At the r2SCAN+rVV10 level, Ga<sub>2</sub>As<sub>2</sub>HBr in No. 160 shows a heat of formation of -0.43 eV atom⁻¹.

At the DFT-r2SCAN level, a (010) slab of TaWSi in No. 46 (film thickness 12.0 Å) shows an electronic density of states near the Fermi level (within about 0.2 eV) of 0.638 states/eV per atom.

According to r2SCAN+rVV10, SrSbAs in No. 6 has an average QTAIM atomic volume of Sr of 19.7 Å³, an average QTAIM atomic volume of Sb of 34.9 Å³ and an average QTAIM atomic volume of As of 31.6 Å³.

At the DFT-HSE06 level, HfCoPt<sub>2</sub> in No. 123 shows an electronic density of states near the Fermi level (within about 0.4 eV) of 0.226 states/eV per atom, a spin polarization near the Fermi level of -5.16 % and a largest atomic spin magnetic moment of 1.797 μB.

At the DFT-PBEsol level, Si<sub>5</sub>CGe<sub>4</sub> in No. 119 shows a Debye temperature derived from elastic moduli of 477.4 K.

At the DFT-HSE06 level, Ni<sub>3</sub>Cu<sub>2</sub>Ga in No. 164 shows an electronic density of states near the Fermi level (within about 0.4 eV) of 0.269 states/eV per atom.

At the r2SCAN with spin-orbit coupling level, Lu2CI2 in R-3m shows a signed inversion gap at the r2SCAN level (positive if normal, negative if inverted) of 1.25 eV.

At the DFT-r2SCAN level, CaThBi2 in P4/mmm shows a mean atomic volume of 34.4 Å^3/atom.

At the DFT-r2SCAN level, BaRuO3 in P3 shows a heat of formation of -2.03 eV atom⁻¹.

Experiment gives SiC (6H, P63mc) a defect level above the valence band of 320 meV (for Be, 280 to 420 K, acceptor, photoluminescence). At the r2SCAN with HSE06 band edges level, Be on C's site in 4H-SiC in P63mc (site 2a at 0 0 0.19) (remark: further charges may be stable) shows an E(+4/+3) - E<sub>VBM</sub> of 0.76 eV, an E<sub>CBM</sub> - E(+4/+3) of 2.38 eV, an E(+3/+2) - E<sub>VBM</sub> of 1.00 eV, an E(+2/0) - E<sub>VBM</sub> of 1.11 eV, an E<sub>CBM</sub> - E(+2/0) of 2.03 eV and an E(0/−1) - E<sub>VBM</sub> of 1.82 eV.

At the r2SCAN+rVV10 level, Fr<sub>2</sub>PoS<sub>2</sub> in No. 36 shows a principal component of the electric field gradient at the polonium site of -227 ×10²¹ V/m², a Po quadrupolar asymmetry parameter η<sub>Q</sub> of 0.13, a principal component of the electric field gradient at the sulfur site of 19.1 ×10²¹ V/m², a S quadrupolar asymmetry parameter η<sub>Q</sub> of 0.09, a size of the S NMR quadrupolar coupling C<sub>Q</sub> of 32.1 MHz and a highest zero-field quadrupole resonance frequency of the S nuclei of 16.1 MHz.

At the r2SCAN+rVV10 level, RbPb2NpBr8 in P2/m shows an effective mass of electrons along the crystallographic b axis of 10 mₑ, a conduction-band effective mass along the [101] axis of 24 mₑ and a conduction-band effective mass along the [10−1] axis of 32 mₑ.

According to r2SCAN+rVV10, PtRu2La6Cl3 in C2/m has a total DOS at the Fermi energy calculated with SOC of 0.37 per eV per atom and a spin-orbit-corrected cohesive energy E<sub>coh</sub> of 5.30 eV atom⁻¹.

According to DFT-r2SCAN, YNbFe<sub>10</sub> in No. 47 has a magnetisation μ<sub>0M</sub> of 1.59 T and a spin polarisation P(E<sub>F</sub>) of -44 %.

According to DFT-r2SCAN, Cu<sub>6</sub>Zn<sub>6</sub>In in No. 71 has an average QTAIM atomic volume of Cu of 12.7 Å³, an average QTAIM atomic volume of Zn of 13.5 Å³ and an average QTAIM atomic volume of In of 19.3 Å³.

According to r2SCAN with HSE06 band edges, interstitial Pd (Pd<sub>i</sub>) in baddeleyite-type HfO<sub>2</sub> (in the growth regime where the defect forms most readily) has a formation energy with the Fermi level at midgap of 4.07 eV.

At the DFT-r2SCAN level, BaYIn in No. 129 shows a wavelength of the reflectance dip of 410 nm and a reflectance at the local minimum of the reflection spectrum of 42 %.

At the r2SCAN+U level, MgNiGe2O6 in R3 shows a modulus of rigidity of 107 GPa and an E-modulus of 273 GPa.

At the HSE06+D3(BJ) level, ZrMoS<sub>4</sub> in No. 59 shows a heat of formation of -1.22 eV atom⁻¹.

At the DFT-PBEsol level, AlB<sub>2</sub>N<sub>2</sub>P in No. 119 (20 GPa) shows a lowest optical phonon frequency at Γ (imaginary shown as negative) of 266.9 cm^-1, a lattice thermal conductivity at 300 K, averaged over x, y and z of 177.7 W/m-K, a phonon thermal conductivity κ<sub>ph</sub> in the plane normal to c at 300 K of 196.4 W/m-K and a directionally averaged lattice thermal conductivity at 300 K without isotope scattering of 184.9 W/m-K.

According to DFT-r2SCAN, ZnGeF6 in R-3 (at 600 K) has a κ<sub>lat</sub> of 2.9 W/m-K, an isotopically pure lattice thermal conductivity of 2.9 W/m-K, a lattice thermal conductivity at a grain size of 100 nm of 2.5 W/m-K, a phonon thermal diffusivity D<sub>ph</sub> of 0.87 mm²/s, a constant-volume volumetric heat capacity ρc_v of 3.31 MJ/(m³ K) and a heat-capacity-weighted relative anharmonic linewidth (% of phonon frequency) of 6.5.

At the r2SCAN+rVV10 level, RbLiSnS<sub>2</sub> in No. 12 shows an effective mass of electrons in the layer plane of 0.30 mₑ, an electron density-of-states effective mass of 0.39 mₑ, a N<sub>C</sub> (300 K) of 6.1e+18 cm^-3, a splitting between the lowest and second-lowest conduction bands of 0.53 eV, a hole effective mass of 1.7 mₑ and a hole mass m<sub>h</sub> along the layers of 2.0 mₑ.

According to DFT-HSE06, Li<sub>3</sub>MnO<sub>4</sub> in No. 31 has a highest Mn on-site moment magnitude within atom-centered spheres of 1.60 μB.

At the r2SCAN+U level, SrAcCrO<sub>4</sub> in No. 107 shows a principal component of the electric field gradient at the strontium site of -2.93 ×10²¹ V/m², a Sr quadrupolar asymmetry parameter η<sub>Q</sub> of 0.00, a size of the Sr NMR quadrupolar coupling C<sub>Q</sub> of 21.6 MHz, a highest zero-field quadrupole resonance frequency of the Sr nuclei of 3.60 MHz, a principal component of the electric field gradient at the chromium site of 2.86 ×10²¹ V/m² and a Cr quadrupolar asymmetry parameter η<sub>Q</sub> of 0.00.